Computed values

| compound | space group | method | nearest neighbours (H–N) [Å] | nearest neighbours (C–H) [Å] | nearest neighbours (H–O) [Å] | nearest neighbours (C–O) [Å] | nearest neighbours (C–C) [Å] |
|---|---|---|---|---|---|---|---|
| C16H17NO5 | P-1, No. 2 | r²SCAN+rVV10 | 1.02 | 1.08 | 1.12 | 1.24 | 1.38 |